Computed values

r2SCAN meta-GGA predicts that Y₂Pt₆P in R3̄m has a N(EF) with SOC of 0.26 per eV per atom and a cohesive energy per atom with spin-orbit coupling (SOC) of 5.78 eV/atom. r²SCAN+U gives CoIn₂TeO₈ in Cmmm a N(EF) with SOC of 0.20 per eV per atom. r2SCAN meta-GGA predicts that La₁₀In₃Sb₃ in P6̄2m has a N(EF) with SOC of 0.61 per eV per atom. r2SCAN meta-GGA predicts that Sc2CuAgSn2 in P3m1 has a N(EF) with SOC of 0.16 per eV per atom. r2SCAN meta-GGA predicts that Mn5Pd10In4Sb in R-3m has a N(EF) with SOC of 0.40 per eV per atom. r2SCAN meta-GGA gives ScCo₆Sn₆ in P6/mmm a N(EF) with SOC of 0.58 per eV per atom. r2SCAN meta-GGA predicts that BaSrPt10 in Pmmm has a N(EF) with SOC of 0.51 per eV per atom. r²SCAN+rVV10 predicts that Ba₄SnTeI₂ in P2/m has a N(EF) with SOC of 0.13 per eV per atom. r2SCAN meta-GGA predicts that Pd₄Au in Immm has a N(EF) with SOC of 1.34 per eV per atom. r2SCAN meta-GGA predicts that Hf2Pd9Bi in P4/mmm has a N(EF) with SOC of 0.24 per eV per atom. r2SCAN meta-GGA gives NbPtGa₂ in P4/mmm a N(EF) with SOC of 0.47 per eV per atom. r²SCAN+rVV10 predicts that Bi₂Cu₂InO₄S₂ in I4/mmm has a N(EF) with SOC of 0.23 per eV per atom. r2SCAN meta-GGA gives La₄TiSn₈ in Pmm2 a N(EF) with SOC of 0.51 per eV per atom. r2SCAN meta-GGA predicts that Hf₂ZnN in P6₃/mmc has a N(EF) with SOC of 0.37 per eV per atom and a cohesive energy per atom with spin-orbit coupling (SOC) of 5.62 eV/atom. r2SCAN meta-GGA predicts that ScHfFe₂ in P4/mmm has a N(EF) with SOC of 0.78 per eV per atom and a cohesive energy per atom with spin-orbit coupling (SOC) of 4.81 eV/atom. r²SCAN+rVV10 predicts that Sn₂TeSe₂ in R3̄m has a N(EF) with SOC of 0.44 per eV per atom. r²SCAN+rVV10 gives TbPo in Fm3̄m a N(EF) with SOC of 0.64 per eV per atom. r2SCAN meta-GGA predicts that Ti4Ir2O in Fd-3m has a N(EF) with SOC of 0.88 per eV per atom and a cohesive energy per atom with spin-orbit coupling (SOC) of 6.32 eV/atom. r2SCAN meta-GGA gives Ca₂Ir₃In₉ in Cmcm a N(EF) with SOC of 0.39 per eV per atom. r²SCAN+rVV10 predicts that Ag3Ge4Te8 in C2/m has a N(EF) with SOC of 0.47 per eV per atom. r²SCAN+rVV10 gives Ba₂GaSnAs in P2₁/m a N(EF) with SOC of 0.03 per eV per atom. r2SCAN meta-GGA gives YbCuAl in P6̄2m a N(EF) with SOC of 1.75 per eV per atom. r2SCAN meta-GGA gives Sc8MgHf2 in C2/m a N(EF) with SOC of 1.04 per eV per atom and a cohesive energy per atom with spin-orbit coupling (SOC) of 4.11 eV/atom. r²SCAN+rVV10 predicts that TaNbCSe₂ in P3m1 has a N(EF) with SOC of 0.18 per eV per atom.